Calculated properties

* orthorhombic La2CuAu2 (Immm): Meep, on r2SCAN wire-grid PER at 193 nm 18.2 dB, transmittance of the wire-grid polariser at a wavelength of 193 nm 28 %